Calculated properties

formula & space group & functional & remark & result \\
\hline
Fr2KCrH6 & Fm-3m, No. 225 & DFT (r2SCAN) & - & ⟨μ_spin(Cr)⟩ including induced moments 3 μB \\
BiSnMoO6 & P4_2nm, No. 102 & r2SCAN+U & - & ⟨μ_spin(Mo)⟩ including induced moments 1 μB \\
Co(OH)2 & C2/m, No. 12 & r2SCAN+U+rVV10 & - & ⟨μ_spin(Co)⟩ including induced moments 3 μB \\
Tl3CoBr5 & I4/mcm, No. 140 & r2SCAN+U+rVV10 & - & ⟨μ_spin(Co)⟩ including induced moments 3 μB \\
Na4CrO4 & P-1 & r2SCAN+U & - & ⟨μ_spin(Cr)⟩ including induced moments 2 μB \\
TiZn & Pmma, No. 51 & DFT (r2SCAN) & - & ⟨μ_spin(Ti)⟩ including induced moments 1.14 μB \\
NiGa2O4 & Imma, No. 74 & r2SCAN+U & - & ⟨μ_spin(Ni)⟩ including induced moments 2 μB \\
BaAgF4 & C2/c, No. 15 & DFT (r2SCAN) & - & ⟨μ_spin(Ag)⟩ including induced moments 1 μB \\
ZnVF6 & C2/m & r2SCAN+U & - & ⟨μ_spin(V)⟩ including induced moments 1 μB \\
CsCoRhSe3 & P2_1/m, No. 11 & DFT (r2SCAN) & With all its spins parallel, the crystal lies 69 meV per spin above this order in r2SCAN+rVV10, which is far more than in the model. So its spins don't follow the model, and none of these values can be relied on & ⟨μ_spin(Co)⟩ including induced moments 2.69 μB \\
stannite Cu2CoSnS4 & - & DFT (r2SCAN) & - & ⟨μ_spin(Co)⟩ including induced moments 2.92 μB \\
AcFeTeO6 & P-31c, No. 163 & r2SCAN+U & - & ⟨μ_spin(Fe)⟩ including induced moments 5 μB \\
K2LiCrH6 & P-3m1 & DFT (r2SCAN) & - & ⟨μ_spin(Cr)⟩ including induced moments 3 μB \\